Simulation summary

| formula | symmetry | expt. | method | result |
|---|---|---|---|---|
| β-B2O3 | Cmc21 | density 3.11 g/cm³ (B2O3-II); B2O3 (hexagonal, P3121): cohesive energy 6.4718 eV per atom (0 K) | DFT-r2SCAN | density 3.10 g/cc; atomization energy per atom 6.71 eV per atom |
| CsKFe2O4 | I-4 | - | DFT-r2SCAN | density 4.21 g/cc; E_compound − E_competing phases 10 meV/atom; atomization energy per atom 4.55 eV per atom |
| LiMoO2(AsO4) | Pna21 | - | DFT-r2SCAN | density 3.59 g/cc; E_compound − E_competing phases 32 meV/atom; atomization energy per atom 4.86 eV per atom |
| Na2TlAgBr4 | P4/mmm | - | optB86b-vdW | density 4.89 g/cc; E_compound − E_competing phases 80 meV/atom |
| Ti2MnFeCo4 | P4/mmm | - | DFT-r2SCAN | density 7.40 g/cc; E_compound − E_competing phases 30 meV/atom; atomization energy per atom 4.85 eV per atom; Fermi-level density of states 0.35 per eV per atom |
| Ag2CuMnO4 | P2/m | - | DFT-PBE | density 6.68 g/cc; E_compound − E_competing phases 4 meV/atom; atomization energy per atom 3.95 eV per atom |
| InAu2Sb | P-6m2 | - | DFT-PBEsol | density 11.69 g/cc; mean nearest-neighbor separation 2.802 Å; lattice parameter a 4.323 Å; c 5.535 Å; average distance from the Au site to its 8 nearest neighbors 2.832 Å |
| PrScGe | I4/mmm | - | DFT-PBE | density 5.64 g/cc; E_compound − E_competing phases -14 meV/atom; Fermi-level density of states 0.85 per eV per atom |
| ThPt3B | P4mm | - | DFT-r2SCAN | density 16.50 g/cc; atomization energy per atom 6.83 eV per atom; Fermi-level density of states 0.51 per eV per atom |
| NbS2 | R3m | density 4.4 g/cm³ (rhombohedral, 298 K); NbS2 (phase not stated): cohesive energy 5.68 eV per atom | DFT-PBE | density 3.92 g/cc; E_compound − E_competing phases 1 meV/atom; atomization energy per atom 5.43 eV per atom; Fermi-level density of states 0.95 per eV per atom |
| SrPdIn4 | Cmcm | - | DFT-r2SCAN | density 7.32 g/cc; E_compound − E_competing phases 2 meV/atom; atomization energy per atom 3.14 eV per atom; Fermi-level density of states 0.35 per eV per atom |
| LiCrV3O5 | P2_1/m | - | r²SCAN+U | density 5.12 g/cc; E_compound − E_competing phases 45 meV/atom |
| Na2Ca3Cl8 | Pmmm | - | r²SCAN+rVV10 | density 2.15 g/cc; atomization energy per atom 4.02 eV per atom |
| Cs2PbGeBr6 | Fm-3m | - | r²SCAN+rVV10 | density 4.64 g/cc; E_compound − E_competing phases 22 meV/atom; atomization energy per atom 3.10 eV per atom |
| (S4N4)(SF2)4 | I-4 | - | r²SCAN+D4 | density 2.30 g/cc; E_compound − E_competing phases 475 meV/atom |
| SrPbTi2O6 | Imm2 | - | DFT-r2SCAN | density 6.59 g/cc; atomization energy per atom 6.09 eV per atom |